[r2SCAN] CrFeIr6 in P4/mmm: DOS at E_F with SOC = 0.82 per eV per atom, atomization energy per atom with SOC = 5.97 eV per atom
[r2SCAN+rVV10 shifted to the HSE06 gap] C3H3F3LiNO3S in P2_1/c: long-wavelength index of refraction = 1.50, clamped-ion dielectric permittivity ε(∞) = 2.24, RI at 589 nm = 1.51, optical anisotropy Δn in the long-wavelength limit = 0.121, Δn at 589 nm = 0.127, Abbe number = 73
[r2SCAN+rVV10] Rb2CaPaS4 in P2/m: formation energy from the elements = -1.9 eV per atom
[PBEsol] Ta2AuAl in Cmm2: mean atomic volume = 17 Å³/atom
[PBEsol+D3(BJ)] ordered Ga0.2Al0.8N in I-4, +1% uniaxial deformation along [110]: mean atomic volume = 11 Å³/atom
[PET-OMat-S (machine-learned potential)] MoIr7 in P-6m2: K_0 = 328 GPa
[r2SCAN] Pr2SiO4(CN2) in P-1: F_vib including zero-point energy at 50 K = 88 meV per atom, F_vib including zero-point energy at 100 K = 86 meV per atom, F_vib including zero-point energy at 200 K = 77 meV per atom, F_vib including zero-point energy at 298 K = 61 meV per atom, F_vib including zero-point energy at 600 K = -21 meV per atom, F_vib including zero-point energy at 1000 K = -182 meV per atom
[r2SCAN+rVV10 with HSE06 band edges] AgMg2AlSe4 in I-42m, N incorporated on the Se sublattice (remark: further charges may be stable): FWHM at 300 K of the luminescence from electron capture by a centre of charge 0 = 0.33 eV
[r2SCAN] BiCuOS in C2221: shear modulus = 13.9 GPa, elastic modulus (E) = 38.7 GPa, Poisson's ratio ν = 0.39, calculated density = 6.94 g/cm³, bulk modulus = 58.4 GPa, A_U = 17
[HSE06] amorphous lanthanum-hafnium-oxygen (18.2 at.% La, 18.2 at.% Hf and 63.6 at.% O), Zr incorporated on the Hf site, arithmetic mean over sites (remark: this method missed its lab check; a learned potential made the glass; only 1 of 6 sites gave a value): E_t − E_V, vertical transition +1 → 0 = 2.63 eV, vertical trap depth below the conduction band edge for q = +1 → 0 = 2.77 eV
[vdW-DF3-opt2] LiBa2Pd in P6_3/mmc: formation energy from the elements = -0.3 eV per atom
[r2SCAN] Mg2AgIn in P4/mmm (remark: metallic, and in good metals electrons carry most of the heat): Pugh's ductility index (B/G) = 3.98, longitudinal sound velocity = 3.62 km/s, v_t = 1.57 km/s, average sound speed v_avg = 1.77 km/s, θ_D = 194 K, minimum lattice thermal conductivity = 0.51 W m⁻¹ K⁻¹
[r2SCAN] La12Ni6Ga in Im-3: shear modulus = 12 GPa, elastic modulus (E) = 32 GPa
[HSE06] CsKBe2Cl6 in C2/c: calculated smallest valence-to-conduction band separation at the same k-point = 6.82 eV, calculated E_g^SOC = 6.73 eV
[r2SCAN] CaAsO3 in Cmcm: ε_2 at 0.5 eV excluding the intraband (Drude) term = 0.28, ε_2 at 0.75 eV excluding the intraband (Drude) term = 0.00, ε_2 at 1 eV excluding the intraband (Drude) term = 0.00, ε_2 at 1.25 eV excluding the intraband (Drude) term = 0.00, ε_2 at 1.5 eV excluding the intraband (Drude) term = 0.00, ε_2 at 2 eV excluding the intraband (Drude) term = 0.00
[SevenNet-l3i5 (machine-learned potential)] ScGa3N3As in P3m1: mean atomic volume = 15 Å³/atom